Computed values

r²SCAN predicts that Ta4BaO6 (P4/mmm) has a unit-cell edge length a of 4.187 Å, a unit-cell edge length c of 8.193 Å, a density ρ of 11.06 g/cm³ and an avg. NN distance rNN of 2.166 Å.

r²SCAN gives InGa6P3As4 (R3m) (+2% biaxial strain in the (0001) plane) a unit-cell edge length a of 4.067 Å, a unit-cell edge length c of 67.85 Å, a density ρ of 4.745 g/cm³, an avg. NN distance rNN of 2.421 Å, a min. P–1NN distance of 2.353 Å and a maximum distance from P to its first-shell neighbors of 2.519 Å.

r2SCAN+D3(BJ) gives Cd substituting for Ag in AgCN4H4 (P-1) (1 in 4) a unit-cell edge length a of 5.677 Å, a b of 6.077 Å, a unit-cell edge length c of 6.293 Å, a doped-site bond distance d_avg, averaged over the 2 nearest neighbours of 2.417 Å and a volume change per atom of 2.881 %.

PBEsol gives SnNiIrZr (R3m) a unit-cell edge length a of 4.524 Å, a unit-cell edge length c of 11.04 Å, a density ρ of 11.73 g/cm³, an avg. NN distance rNN of 2.703 Å and a maximum distance from Zr to its first-shell neighbors of 3.197 Å.